First-principles data

According to DFT (r2SCAN), intermetallic Mg3Ag2Ga3 (Cmcm) has an energy above the convex hull of 53 meV atom⁻¹, an E_coh of 2.54 eV atom⁻¹, a Fermi-level density of states of 0.33 per eV per atom, a band-structure Sommerfeld coefficient γ_band of 6.24 mJ/(mol K²) and a theoretical density of 5.47 g/cc. At the DFT (r2SCAN) level, intermetallic NbVPt2 (P4/mmm) shows an energy above the convex hull of 42 meV atom⁻¹, an E_coh of 6.27 eV atom⁻¹, a Fermi-level density of states of 0.54 per eV per atom, a band-structure Sommerfeld coefficient γ_band of 5.12 mJ/(mol K²), a theoretical density of 14.68 g/cc and a ΔHf (incl. SOC) of -0.649 eV atom⁻¹.